tetragonal CaMgSi2Al (I-4m2) by MACE-MPA-0 (machine-learned potential) -> unit-cell volume (Z = 2) 200.3 Å³
tetragonal barium ferroniobate (I4/mmm) by RPBE -> volume of the conventional unit cell (Z = 2) 282.5 Å³, volume per atom 14.13 Å³
AlHf2C MAX phase by optB88-vdW -> unit cell volume 132.4 Å³, number of atoms in the cell 8
CaZnPH (P63mc) by MACE-MPA-0 (machine-learned potential) -> cell volume (Z = 2) 134.1 Å³
orthorhombic GaInS2 (Pmn2_1) by PBEsol -> volume of the unit cell 170.7 Å³, number of formula units Z 2
beta-zirconium(IV) molybdate by SevenNet-0 (machine-learned potential) -> cell volume 604.6 Å³, number of atoms in the cell 44
K2AuBi (Cmcm) by r2SCAN -> volume of the unit cell (Z = 4) 567.0 Å³
rhombohedral Hg3Mg5S4Se4 (R3m) by PBE -> cell volume V (hexagonal axes) 1266 Å³, number of formula units Z 3, volume per atom 26.37 Å³